Calculated properties

Task: estimate the r²SCAN+U result for AcMnTeO6 (space group Cc).
Answer: conventional cell volume 511.2 Å³, number of atoms in the cell 36 and volume per atom 14.20 Å³

Q: What does DFT-PBEsol give for Li2O (space group Fm-3m)?
A: The conventional cell volume (Z = 4) is 96.00 Å³ and the volume per atom is 8.000 Å³.

Task: estimate the DFT-PBEsol result for Fe2Ge3 (space group P-4c2).
Answer: cell volume V 264.4 Å³ and number of atoms in the cell 20

Task: estimate the DFT-PBEsol result for Ta6IrPd (space group I4/mmm).
Answer: unit cell volume (16 atoms) 268.8 Å³ and volume per atom 16.80 Å³

Task: estimate the DFT-r2SCAN result for monoclinic AlGaNa<sub>4</sub>O<sub>10</sub>Ta<sub>2</sub> (space group Cc).
Answer: volume of the unit cell (72 atoms) 887.8 Å³

Q: What does PET-MAD-S 1.6 (machine-learned potential) give for trigonal SiTaV (space group P3m1)?
A: The unit cell volume (3 atoms) is 46.91 Å³.

Task: estimate the DFT-PBEsol result for monoclinic Al<sub>2</sub>Au<sub>2</sub>Sc<sub>3</sub>Zn<sub>2</sub> (space group Cm).
Answer: conventional cell volume (18 atoms) 315.7 Å³

Task: estimate the DFT-r2SCAN result for cubic Al<sub>2</sub>BPd<sub>6</sub> (space group Fm-3m).
Answer: volume of the conventional unit cell (Z = 4) 504.7 Å³

Q: What does TM give for trigonal CuGa<sub>2</sub>Pt<sub>2</sub> (space group P-3m1) (remark: doubtful: the cell isn't fully relaxed)?
A: The unit cell volume (5 atoms) is 78.08 Å³.

Q: What does DFT-PBEsol give for orthorhombic BaBiCuS<sub>3</sub> (space group Cmcm)?
A: The unit-cell volume (24 atoms) is 555.8 Å³ and the volume per atom is 23.16 Å³.

Task: estimate the DFT-PBE result for LaCu2Si2 (space group I4/mmm).
Answer: unit-cell volume 172.3 Å³ and number of formula units Z 2

Q: What does DFT-r2SCAN give for trigonal Au<sub>9</sub>Nb<sub>2</sub>Ti (space group P-3m1)?
A: The cell volume V is 214.8 Å³ and the number of formula units Z is 1.

Task: estimate the DFT-r2SCAN result for orthorhombic NbO<sub>5</sub>V (space group Pmn2<sub>1</sub>).
Answer: conventional cell volume (14 atoms) 183.0 Å³

Q: What does DFT-PBEsol give for rhombohedral InScTe<sub>2</sub> (space group R-3m)?
A: The cell volume (hexagonal axes) is 348.0 Å³ and the number of atoms in the cell is 12.

Task: estimate the DFT-r2SCAN result for orthorhombic Cr<sub>2</sub>Si<sub>6</sub>Ti (space group C222).
Answer: unit cell volume 224.1 Å³ and number of atoms in the cell 18

Q: What does DFT-PBEsol give for tetragonal AgPdZr<sub>4</sub> (space group I422)?
A: The volume of the conventional unit cell is 240.0 Å³ and the number of formula units Z is 2.

Q: What does r²SCAN+rVV10 give for monoclinic CdHgSe<sub>2</sub> (space group Cm)?
A: The unit cell volume is 459.4 Å³ and the number of formula units Z is 4.

Q: What does DFT-PBEsol give for trigonal AsIn<sub>4</sub> (space group P-3m1)?
A: The volume of the conventional unit cell is 121.1 Å³, the number of formula units Z is 1 and the volume per atom is 24.22 Å³.

Q: What does r²SCAN+rVV10 give for tetragonal BaBiRa (space group I4/mmm)?
A: The unit cell volume (Z = 4) is 561.2 Å³.

Task: estimate the r²SCAN+U+rVV10 result for tetragonal Cl<sub>4</sub>FeSr (space group I4<sub>1</sub>22).
Answer: unit-cell volume (24 atoms) 695.5 Å³

Q: What does DFT (LDA) give for zinc-blende GaP (space group F-43m)?
A: The cell volume (8 atoms) is 156.4 Å³.

Task: estimate the PET-MAD-S 1.6 (machine-learned potential) result for triclinic CaGa<sub>2</sub>P<sub>4</sub>Sr<sub>2</sub> (space group P1).
Answer: unit cell volume (18 atoms) 432.0 Å³

Task: estimate the DFT-r2SCAN result for rhombohedral Na<sub>3</sub>NpS<sub>8</sub>Y<sub>3</sub> (space group R-3m).
Answer: cell volume V (hexagonal axes, 45 atoms) 1096 Å³

Q: What does DFT-r2SCAN give for orthorhombic C<sub>4</sub>NiZr<sub>6</sub> (space group Cmcm)?
A: The conventional cell volume is 651.6 Å³ and the number of formula units Z is 4.

Q: What does r²SCAN+rVV10 give for orthorhombic Mo<sub>3</sub>NaS<sub>3</sub> (space group Imma)?
A: The cell volume V (Z = 4) is 579.0 Å³ and the volume per atom is 20.68 Å³.

Q: What does DFT-r2SCAN give for Ca2AuAs (space group Fm-3m)?
A: The conventional cell volume is 378.3 Å³ and the number of formula units Z is 4.

Task: estimate the DFT-r2SCAN result for orthorhombic GaSrY (space group Cmcm).
Answer: unit cell volume 410.8 Å³, number of formula units Z 4 and volume per atom 34.23 Å³

Q: What does DFT-HSE06 give for monoclinic CNa<sub>2</sub>S<sub>3</sub> (space group C2/c)?
A: The cell volume (24 atoms) is 532.3 Å³.

Task: estimate the PET-MAD-S 1.6+D3(BJ) (machine-learned potential) result for triclinic C<sub>4</sub>H<sub>4</sub>TlI<sub>3</sub>N<sub>2</sub> (space group P-1).
Answer: volume of the unit cell 582.3 Å³ and number of atoms in the cell 28

Task: estimate the r²SCAN+D3(BJ)-ATM result for tetragonal AlIn<sub>3</sub>Sb<sub>4</sub> (space group I-42m).
Answer: unit cell volume 531.2 Å³ and number of atoms in the cell 16

Q: What does DFT-r2SCAN give for SrYAuS3 (space group P21/m)?
A: The volume of the conventional unit cell is 283.0 Å³ and the number of formula units Z is 2.

Task: estimate the MACE-MPA-0 (machine-learned potential) result for cubic Fe (space group Fm-3m).
Answer: volume of the unit cell (4 atoms) 41.18 Å³